Within r²SCAN, CaLaCo4 in R3m is found to have a conventional cell volume (hexagonal axes, Z = 3) of 297.0 Å³ and a volume per atom of 16.50 Å³.

Tl-1201 (Ba$_2$CuO$_5$Tl) was studied in GGA-PBE, where its conventional cell volume equals 144.4 Å³, its number of formula units Z equals 1 and its volume per atom equals 16.04 Å³.